Calculated properties

r2SCAN gives silver copper aluminum sulfide (AgCuAl$_{2}$S$_{4}$) (space group I$\bar{4}$2m, #121) an electron band mass of 0.25 m_0. r2SCAN+rVV10 gives sodium lithium manganese telluride (NaLiMnTe$_{2}$) (space group P3m1, #156) an electron band mass of 1.50 m_0. r2SCAN+rVV10 predicts that rubidium zinc selenide (Rb$_{2}$Zn$_{3}$Se$_{4}$) (space group Ibam, #72) has an electron band mass of 0.22 m_0. r2SCAN gives MnPuO4(OH)2 (space group Cm) an electron band mass of 1.40 m_0.